Calculations on YCI in C2/m with r²SCAN+rVV10 yield a width of the hyperbolic region of 1.83 eV and a mean imaginary part of the interband dielectric function from 800 to 2500 nm of 8.5.
With DFT (r2SCAN), we obtain for tetragonal Zn2Ag2La in I4/mmm a width of the hyperbolic region of 0.00 eV and a mean imaginary part of the interband dielectric function from 800 to 2500 nm of 42.
With DFT (r2SCAN), we obtain for orthorhombic Ga2InSc6 in Immm a width of the hyperbolic region of 0.00 eV and a mean imaginary part of the interband dielectric function from 800 to 2500 nm of 37.
With DFT (r2SCAN), we obtain for hexagonal Al2Ga4Sr3 in P-6m2 a width of the hyperbolic region of 0.00 eV and a mean imaginary part of the interband dielectric function from 800 to 2500 nm of 17.
Calculations on tetragonal In3Au4Ba2Sb in P-4m2 with DFT (r2SCAN) yield a width of the hyperbolic region of 0.00 eV and a mean imaginary part of the interband dielectric function from 800 to 2500 nm of 40.
Calculations on Sr3Ni7B2 in R-3m with DFT (r2SCAN) yield a width of the hyperbolic region of 0.00 eV and a mean imaginary part of the interband dielectric function from 800 to 2500 nm of 42.
Calculations on SrNiPtGa2 in P4/nmm with DFT (r2SCAN) yield a width of the hyperbolic region of 0.00 eV and a mean imaginary part of the interband dielectric function from 800 to 2500 nm of 38.
With DFT (r2SCAN), we obtain for tetragonal GaIn2AgBa in I4mm a width of the hyperbolic region of 0.00 eV and a mean imaginary part of the interband dielectric function from 800 to 2500 nm of 21.
Calculations on SrPd4Ga6 in P-6m2 with DFT (r2SCAN) yield a width of the hyperbolic region of 0.00 eV and a mean imaginary part of the interband dielectric function from 800 to 2500 nm of 55.
With DFT (r2SCAN), we obtain for ScMgZn11 in C2/m a width of the hyperbolic region of 0.00 eV and a mean imaginary part of the interband dielectric function from 800 to 2500 nm of 51.
Calculations on rhombohedral Cu9LaCa2 in R-3m with DFT (r2SCAN) yield a width of the hyperbolic region of 0.00 eV and a mean imaginary part of the interband dielectric function from 800 to 2500 nm of 51.
With DFT (r2SCAN), we obtain for tetragonal Al8Cu4Er in I4/mmm a width of the hyperbolic region of 0.00 eV and a mean imaginary part of the interband dielectric function from 800 to 2500 nm of 60.
Calculations on orthorhombic Mo3Ta2Ti3 in Immm with DFT (r2SCAN) yield a width of the hyperbolic region of 0.00 eV and a mean imaginary part of the interband dielectric function from 800 to 2500 nm of 47.
Calculations on tetragonal Al2GaPtCa in I4mm with DFT (r2SCAN) yield a width of the hyperbolic region of 0.00 eV and a mean imaginary part of the interband dielectric function from 800 to 2500 nm of 25.
Calculations on tetragonal RhRuSc2 in P4/mmm with DFT (r2SCAN) yield a width of the hyperbolic region of 0.00 eV and a mean imaginary part of the interband dielectric function from 800 to 2500 nm of 24.
With DFT (r2SCAN), we obtain for Y2Ni2Si in C2/c a width of the hyperbolic region of 0.00 eV and a mean imaginary part of the interband dielectric function from 800 to 2500 nm of 38.
With DFT (r2SCAN), we obtain for LaScSe2 in R-3m a width of the hyperbolic region of 0.00 eV and a mean imaginary part of the interband dielectric function from 800 to 2500 nm of 8.3.
With DFT (r2SCAN), we obtain for tetragonal PdZr2Hf in P4/mmm a width of the hyperbolic region of 0.00 eV and a mean imaginary part of the interband dielectric function from 800 to 2500 nm of 44.
With DFT (r2SCAN), we obtain for monoclinic Al3Au2Sr2 in C2/m a width of the hyperbolic region of 0.00 eV and a mean imaginary part of the interband dielectric function from 800 to 2500 nm of 29.
With DFT (r2SCAN), we obtain for tetragonal Sn3Pd4La2Sb in P-4m2 a width of the hyperbolic region of 0.00 eV and a mean imaginary part of the interband dielectric function from 800 to 2500 nm of 29.
Calculations on orthorhombic ZrSc2La in Pmmm with DFT (r2SCAN) yield a width of the hyperbolic region of 0.00 eV and a mean imaginary part of the interband dielectric function from 800 to 2500 nm of 43.
With DFT (r2SCAN), we obtain for tetragonal Ga4ZnPd3Y2 in P-4m2 a width of the hyperbolic region of 0.00 eV and a mean imaginary part of the interband dielectric function from 800 to 2500 nm of 36.
With DFT (r2SCAN), we obtain for orthorhombic Pd5IrMg6 in Cmmm a width of the hyperbolic region of 0.00 eV and a mean imaginary part of the interband dielectric function from 800 to 2500 nm of 27.
With DFT (r2SCAN), we obtain for tetragonal ZnPd4Ba2Ge3 in P-4m2 a width of the hyperbolic region of 0.00 eV and a mean imaginary part of the interband dielectric function from 800 to 2500 nm of 36.